Simulation summary

Bi2IO4Y (P4/mmm)
functional: r2SCAN
I quadrupolar coupling magnitude: 231 MHz
highest NQR transition frequency for I: 69.4 MHz

ZrTiNbN3 (P312)
functional: r2SCAN
volume per atom: 11.1 Å³ per atom

AlCu2InPt2Ti2 (P-4m2)
functional: LDA (VWN)
density of states within about 0.2 eV of the Fermi energy: 0.445 states/eV per atom

AgS3SnY (P2_1/m)
functional: r2SCAN
electron DOS mass m_de: 0.78 m_e
effective density of states in the conduction band at 300 K: 1.7e+19 per cm³
energy offset of the second conduction band from the first: 0.60 eV
effective mass of a hole (m*_h): 0.80 m_e
m*_DOS,h: 2.3 m_e
VB effective density of states at 300 K: 8.9e+19 per cm³